Computed values

formula & space group & case & functional & remark & result & experiment \\
\hline
GaZn$_{2}$LaMg & I$\bar{4}$m2, tetragonal & - & TM & - & energy of formation -0.37 eV per atom & - \\
TiZnSb & P4/nmm & - & r2SCAN meta-GGA & - & colour CIELAB (L*) 74; colour CIELAB (a*) 4; colour CIELAB (b*) -1; colour CIELAB (C*) 4 & - \\
InAu$_{2}$ & Cmc2$_{1}$, orthorhombic & - & PET-OMat-S (machine-learned potential) & doubtful: it relaxed to a cell whose proportions differ from the given one's by over 8% & lowest optical phonon at the zone centre (negative if imaginary) 20.69 cm⁻¹ & - \\
MgSrLi₂Cl₆ & R3, rhombohedral & - & r2SCAN meta-GGA & - & mean electron mass 0.43 electron masses & - \\
Tl$_{3}$AuTi$_{4}$ & P4/mmm, tetragonal & - & SevenNet-l3i5 (machine-learned potential) & doubtful: it relaxed to a cell whose proportions differ from the given one's by over 8% & shear modulus (Hill average) 16.71 GPa; Young's modulus (Hill average) 47.36 GPa; elastic constant C11 125.4 GPa; elastic constant C12 74.55 GPa; elastic constant C13 90.15 GPa; elastic constant C33 99.49 GPa & - \\
SrCaB$_{5}$O$_{9}$Cl·H$_{2}$O & P1, triclinic & - & r2SCAN meta-GGA & - & shear modulus 51.2 GPa; Young's modulus 128 GPa; Poisson ratio 0.25; density 3.02 g/cm³; hydrostatic bulk modulus 82.2 GPa; universal anisotropy index 0.78 & - \\
Ir$_{2}$Rh$_{4}$Sc$_{2}$B & I4/mmm, tetragonal & - & r2SCAN meta-GGA & - & permittivity at 633 nm (ε1) 1.2; permittivity at 633 nm (ε2) 15 & - \\
AuSb$_{2}$S$_{2}$ & P2$_{1}$/m, monoclinic & holes & r2SCAN with spin–orbit coupling & The undoped crystal's own electrons and holes change the coefficient by 10 μV/K or more up to 10²¹ per cm³ at 300 K, up to 10²¹ at 600 K and up to 10²¹ at 900 K, and the second set's often at heavier doping and lower temperature too. Those values hang on the overlap, and on giving electrons and holes the same relaxation time. r2SCAN can close a real gap. HSE06 gives these bands no gap & highest power factor over relaxation time (300 K) 0.16 ×10¹⁰ W/(m K² s); highest power factor over relaxation time (600 K) 0.28 ×10¹⁰ W/(m K² s); highest power factor over relaxation time (900 K) 0.44 ×10¹⁰ W/(m K² s) & - \\
Ti$_{2}$PtBa$_{4}$O$_{10}$ & Cmce, orthorhombic & $\mathrm{V_{O}}$, at (0, 0.23, 0.35), Wyckoff 8f & r2SCAN with HSE06 band edges & further charges may be stable & emission width at 300 K (hole capture at charge +1) 0.72 eV & - \\
CaH$_{2}$P$_{2}$O$_{7}$ & C2/c, monoclinic & - & BSE on r2SCAN & - & linear dichroism of the P K edge 0.53 Mb; depth of the P K edge's first peak under the conduction band by the Bethe-Salpeter equation 1.7 eV & - \\
UPb$_{2}$Li$_{3}$Se$_{6}$ & C2/m, monoclinic & - & r2SCAN+rVV10 & - & volume 24.5 Å³ per atom & - \\
Fe3Si & Fm-3m & +2.4% uniaxial strain along [001], other dimensions held & r2SCAN meta-GGA & - & net moment 1.75 μB per atom & unstrained Fe3Si (D0_3, Fm-3m): saturation moment per atom = 1.15 μB (polycrystal, 300 K, MPMS magnetometry) \\
Cs2Bi2PuS6 & C2/m & - & r2SCAN+rVV10 & - & mean electron mass 39.00 electron masses & - \\
Al$_{4}$Co$_{5}$Si & P4/mmm, tetragonal & - & r2SCAN meta-GGA & - & unscreened plasma energy of free electrons 4.21 eV; least unscreened plasma energy over polarisations 3.90 eV; sunlight absorbed by an opaque piece 49 %; daylight through a 10 nm film 34 %; mean interband ε2 from 800 to 2500 nm 21 & - \\
RuRb$_{3}$F$_{6}$ & P$\bar{1}$, triclinic & - & HSE06 hybrid DFT & - & sizes of the largest moments within atomic spheres (Ru) 0.66 μB & - \\
TiSe$_{5}$ & Cmcm, orthorhombic & holes & r2SCAN with spin–orbit coupling & The undoped crystal's own electrons and holes change the coefficient by 10 μV/K or more up to 10¹⁹ per cm³ at 300 K, up to 10¹⁹ at 600 K and up to 10²⁰ at 900 K, and the second set's often at heavier doping and lower temperature too. Those values, of which some even have their sign reversed, hang on the gap, and on giving electrons and holes the same relaxation time. r2SCAN usually makes a gap too narrow & Seebeck coefficient at 600 K (doping 1e+19 per cm³) 41 μV/K; Seebeck coefficient at 600 K (doping 1e+20 per cm³) 84 μV/K & - \\
Fe5Al2Si & I4/mmm & (101) surface, ending in half a plane of Fe over Si & r2SCAN meta-GGA & - & work function 4.30 eV & - \\
WP3O9 & Cc & at 300 K & r2SCAN+U & - & frequency below which heat is carried in 100 nm grains (90%) 425 cm-1 & - \\
Ga3BNAs3 & Cm & (010) surface, 9.1 Å film & r2SCAN meta-GGA & - & surface energy 0.28 J/m² & - \\
TiPoO$_{4}$ & Pc, monoclinic & - & r2SCANh & - & net moment 0.00 μB per atom & - \\
Pt(110) [Fm$\bar{3}$m]/Pr$_{2}$O$_{3}$(110) [Ia$\bar{3}$] contact & - & - & r2SCAN+rVV10 with HSE06 band edges & this method failed a lab check: a barrier's change between two metals on one substrate; 4f levels left out & electron barrier 2.15 eV; hole barrier 2.89 eV & - \\
SnPdTi$_{2}$ & I4/mmm, tetragonal & - & r2SCAN meta-GGA & - & reflectance (450 nm) 46 %; reflectance (550 nm) 48 %; reflectance (633 nm) 51 %; reflectance (650 nm) 51 % & - \\
Hg$_{3}$Ni & Pm$\bar{3}$m, cubic & - & DFT (PBEsol) & - & bulk modulus 100 GPa & - \\
Al$_{8}$Rh$_{2}$Ge & C2/m, monoclinic & - & r2SCAN meta-GGA & - & mean Bader basin volume (Rh) 32.8 Å³; mean Bader basin volume (Ge) 25.0 Å³ & - \\